DFT results

PaTe3 (space group P21/m) was studied in r2SCAN+rVV10, where its Pa 6d electron count per atom (filled states) equals 2.9, its Pa 5f electron count per atom (filled states) equals 1.7, its barycentre of the filled part of the Pa 5f band referenced to the Fermi energy equals -1.25 eV, its Te 5s electron count per atom (filled states) equals 1.7, its barycentre of the filled part of the Te 5s band referenced to the Fermi energy equals -11.07 eV and its Te 5p electron count per atom (filled states) equals 4.1.
Within r2SCAN+U, SrLaNiRuO₆ (space group Pc) is found to have a F_vib(50 K) of 59 meV/atom, a F_vib(100 K) of 57 meV/atom, a F_vib(200 K) of 46 meV/atom, a F_vib(298 K) of 28 meV/atom, a F_vib(600 K) of -66 meV/atom and a F_vib(1000 K) of -248 meV/atom.
NH₄GaBP₂O₈(OH) (space group P2₁/c) was studied in r²SCAN, where its magnitude of the Ga quadrupole coupling constant equals 11.0 MHz, its highest ν_NQR(Ga) equals 5.55 MHz, its main component Vzz of the EFG tensor at B equals -0.25 ×10²¹ V/m², its EFG asymmetry (B) equals 0.26, its magnitude of the B quadrupole coupling constant equals 0.244 MHz and its highest ν_NQR(B) equals 0.124 MHz.
Ba2AgZn4Si3 (space group P-4m2) was studied in r²SCAN, where its electronic density of states at the Fermi level N(EF) equals 0.32 per eV per atom.
Sr₂Sc₂Bi₂P (space group I4/mmm) was studied in r2SCAN+rVV10, where its ε2^inter(0.5 eV) equals 13, its ε2^inter(0.75 eV) equals 5.8, its ε2^inter(1 eV) equals 5.8, its ε2^inter(1.25 eV) equals 7.7, its ε2^inter(1.5 eV) equals 8.4 and its ε2^inter(2 eV) equals 11.
Within r2SCAN+rVV10, TlV₃O₆(SeO₃)₂ (space group P6₃) (at 300 K) is found to have a phononic part of the thermal conductivity of 1.1 W/(m K), a lattice thermal conductivity κl in the absence of isotopic disorder of 1.2 W/(m K), a phonon thermal conductivity for a grain size of 100 nm of 1.1 W/(m K), a lattice thermal diffusivity of 0.50 mm²/s and a constant-volume volumetric heat capacity ρc_v of 2.25 MJ/(m³ K).
TaVCu₆Zn₄ (space group I4/mmm) was studied in MACE-MPA-0 (machine-learned potential), where its volume equals 13.2 Å3/atom.
BiOCl on ZrNBr was studied in r2SCAN+rVV10, where its interfacial binding energy (Eb) equals 12.3 meV/Å^2, its interlayer spacing equals 3.36 Å and its interface dipole energy equals -0.0162 eV.
Within r²SCAN, CaBi2SiO6 (space group Cmc21) is found to have a ΔHf of -2.27 eV/atom.
Within r²SCAN, the (110) NaAlTi₃O₈ surface (space group Cm) is found to have a surface energy per unit area of 1.02 J m-2.
Within r2SCAN+rVV10, AgAuGa₂Se₄ (space group I4̄) (remark: has imaginary modes) is found to have a wavenumber of the most imaginary phonon mode of -21 cm⁻¹.
A neutral Ar interstitial in Ba5SnS6 (space group C2/m) (36-atom cell) was studied in r²SCAN, where its calculated widest DOS gap near the Fermi level EF equals 2.061 eV and its calculated energy of the lowest unoccupied state relative to the highest occupied state equals 2.061 eV.
BaPt₄O₈ (space group R3̄m) was studied in HSE (remark: doubtful: a missing or small moment may come from starting with too little spin, or none), where its density of states N(E) averaged over approximately EF ± 0.4 eV equals 0.402 states/eV per atom.
Within r²SCAN, In4Ga4Sn (space group I4/mmm) is found to have a Drude plasma frequency of 9.43 eV, a Fermi velocity vF (rms) of 14.0 ×10⁵ m/s, a ρ·λ of 8.19 ×10⁻¹⁶ Ω m², a minimum plasma energy ħω_p of 9.29 eV, a maximum plasma frequency of 9.69 eV and a resistivity × MFP along the best axis of 7.72 ×10⁻¹⁶ Ω m².
Within rVV10, PtN₂O₂ (space group R3̄m) (at 3 GPa) (remark: without LO-TO splitting) is found to have a maximum zone-center phonon frequency (no LO-TO splitting) of 2418 cm⁻¹.
MgAl4N4 (space group R-3m) was studied in r²SCAN, where its volume equals 11.0 Å3/atom.